First-principles data

## RuCo2Ni (#160)
DFT-r2SCAN results
remark: doubtful
unit-cell volume (hexagonal axes, 12 atoms): 140.4 Å³
volume per atom: 11.70 Å³

## chalcopyrite copper indium diselenide (#122)
DFT-PBEsol results
unit-cell volume (Z = 4): 385.1 Å³

## Ti3Be7Si2 (Cm)
DFT-r2SCAN results
unit-cell volume: 257.0 Å³
number of atoms in the cell: 24

## TiB3N4 (#6)
DFT-PBEsol results
unit-cell volume: 61.37 Å³
number of atoms in the cell: 8

## CoNiAuAgSn4 (#8)
DFT-PBEsol results
unit-cell volume (16 atoms): 306.1 Å³
volume per atom: 19.13 Å³

## YTaOsPtSb2 (#31)
DFT-r2SCAN results
unit-cell volume: 260.3 Å³
number of formula units Z: 2

## Si3CO8 (C2)
DFT-PBEsol results
unit-cell volume: 282.1 Å³
number of formula units Z: 2

## niccolite (nickel arsenide)
DFT-r2SCAN results
unit-cell volume: 56.27 Å³
number of formula units Z: 2

## RhAu (#141)
PET-OMat-S (machine-learned potential) results
unit-cell volume: 127.9 Å³
number of atoms in the cell: 8

## LiPt2 (Fd-3m)
DFT-PBEsol results
unit-cell volume (24 atoms): 396.0 Å³

## RbMg4PAs2 (#123)
AM05 results
unit-cell volume: 205.1 Å³
number of atoms in the cell: 8

## Ni5Cu2Sb (#139)
DFT-r2SCAN results
unit-cell volume: 187.2 Å³
number of atoms in the cell: 16